DFT results

rVV10 predicts that a nanosheet of AlSiTe [No. 166] (1L) has a cleavage energy of 0.33 J/m2.

r²SCAN+rVV10 gives a nanosheet of SnZnSSe [No. 156] (1L) a cleavage energy of 0.30 J/m2.

r²SCAN+D3(BJ) gives a nanosheet of AsP3 [No. 8] (thickness of 4 layers) a cleavage energy of 0.33 J/m2.

r²SCAN+rVV10 predicts that a nanosheet of Ge6SnTe8 [No. 148] (1L) has a cleavage energy of 0.31 J/m2.

r²SCAN+D4 predicts that a nanosheet of USb2O6 [No. 12] (1L) has a cleavage energy of 0.52 J/m2.

HSE06+D3 gives a nanosheet of VCdI4 [No. 12] (thickness of 2 layers) a cleavage energy of 0.15 J/m2.

MACE-MPA-0+D3(BJ) (machine-learned potential) predicts that a nanosheet of LuSbI6 [No. 5] (thickness of 3 layers) has a cleavage energy of 0.20 J/m2.

rVV10 predicts that a nanosheet of W3Mo2S10 [No. 8] (thickness of 2 layers) has a cleavage energy of 0.48 J/m2.

rev-vdW-DF2 gives a nanosheet of CoCrS2Br2 [No. 11] (thickness of 2 layers) (remark: doubtful) a cleavage energy of 0.34 J/m2.

PET-OMat-S+D3(BJ) (machine-learned potential) predicts that a sheet of BiRhBr6 [C2] (1 layer) has a cleavage energy of 0.20 J/m2.

rVV10 gives a nanosheet of Th2S2SeH2 [No. 166] (1L) a cleavage energy of 0.36 J/m2.

r²SCAN+D4 predicts that a nanosheet of Bi2Sb3GaTe9 [No. 8] (1L) has a cleavage energy of 0.26 J/m2.